Simulation summary

Zr2VS4 (space group C2/m, No. 12) was studied in r²SCAN, where its electrons per atom (filled shells, Zr 4d) equals 2.9, its electrons per atom (filled shells, V 3d) equals 3.8, its band centre from the Fermi level (filled shells, V 3d) equals -2.17 eV, its electrons per atom (filled shells, S 3p) equals 4.6 and its band centre from the Fermi level (filled shells, S 3p) equals -4.57 eV.
A H_i center in Pb5Ti5O14 (space group P1, No. 1) (at the defect's most favorable μ limit) was studied in r2SCAN with HSE06 band edges (remark: further charges may be stable), where its formation energy with Fermi level in mid gap equals 0.21 eV.
Within r2SCAN+rVV10 with HSE06 band edges, interstitial F in SnB2O3F2 (space group P31m) (in the growth that favours it most) is found to have a formation energy with Fermi level in mid gap of 1.12 eV.
Nb4NiC2 (space group Cmcm, No. 63) was studied in r²SCAN, where its absorption of a small sphere in water (400 to 700 nm) equals 12 μm²/μm³ and its absorption of a small sphere in water (700 to 1350 nm) equals 4.7 μm²/μm³.
Within r²SCAN, MgTi36InSi16N18 (space group Pm, No. 6) is found to have a formation energy of -1.28 eV per atom.
Within r2SCAN+rVV10, CsAuI2Cl (space group I4/mmm) is found to have an electron density of states mass of 1.4 m_e, an effective density of conduction states at 300 K of 4.4e+19 per cm³, a distance to the next conduction band of 2.18 eV, a hole mass of 0.19 m_e, a hole density of states mass of 0.93 m_e and an effective density of valence states at 300 K of 2.3e+19 per cm³.
TaW8 (space group I4/mmm, No. 139) was studied in LDA, where its density of states within about 0.2 eV of the Fermi level equals 0.422 states/eV per atom.
An Ag_i center in Si33.33O66.67 glass (at.%) (site-to-site average) was studied in HSE06 (remark: this method failed its lab check; a learned potential made the glass; HSE06 spreads holes too much in silica), where its transition level above valence band (+1/0) equals 4.92 eV, its transition level below conduction band (+1/0) equals 2.57 eV, its transition level above valence band (0/-1) equals 6.39 eV and its transition level below conduction band (0/-1) equals 1.11 eV.
Ti2P (space group Pnma, No. 62) was studied in r²SCAN, where its unscreened plasma energy of free electrons equals 2.97 eV, its least unscreened plasma energy over polarisations equals 2.51 eV, its lowest plasmon equals 19.65 eV, its sunlight absorbed by an opaque piece equals 45 %, its daylight through a 10 nm film equals 25 % and its width of hyperbolic range equals 0.00 eV.
Within r2SCAN+rVV10, C8H6Br2O4 (space group P21/c, No. 14) is found to have a field gradient Vzz (Br) of 78.3 ×10²¹ V/m², a field gradient's asymmetry (Br) of 0.16, a quadrupole coupling size (Br) of 584 MHz and a highest NQR line (Br) of 293 MHz.
Within r²SCAN, MgMnHfSe4 (space group Imma, No. 74) (evaluated at temperature T = 300 K) is found to have a lattice thermal conductivity of 2.1 W/(m K), an isotopically pure lattice thermal conductivity of 2.1 W/(m K), a lattice thermal conductivity in 100 nm grains of 1.4 W/(m K), a lattice thermal diffusivity of 1.3 mm²/s, an isochoric heat capacity of 1.60 MJ/(m³ K) and a heat capacity weighted anharmonic linewidth percent of frequency of 3.7.
Within r²SCAN, Sc3HfZr4N8 (space group R-3m, No. 166) is found to have a permittivity at 633 nm (ε1) of -7.5 and a permittivity at 633 nm (ε2) of 1.4.